With r²SCAN with HSE06 band edges, we obtain for an O-site vacancy (VO) in strontium pyrotantalate (Sr2Ta2O7) (#63) (8f site, fractional coordinates 0, 0.21, 0.01) (remark: further charges may be stable; The perfect crystal gains by a distortion that a defect or a carrier set off in another calculation, so it is probably unstable at 0 K, and these numbers are for the undistorted form) a (2+/+) thermodynamic transition level above the valence band edge of 3.82 eV and a (2+/+) thermodynamic transition level below the conduction band edge of 0.61 eV. With r2SCAN, we obtain for Ni2 Pt1 (#2) a ρ × λ (worst axis) of 7.95 ×10⁻¹⁶ Ω m² and a charge-current spin polarization Pj of 26 %. Calculations on LiPbPaS4 (Imma) with r²SCAN+rVV10 yield a hull distance of 50 meV per atom, an atomization energy per atom of 4.79 eV per atom, a density ρ of 5.12 g/cm³ and a formation enthalpy with spin-orbit coupling of -1.350 eV per atom. With r2SCAN, we obtain for KYF4 (P31) a ΔEf of -4.01 eV per atom.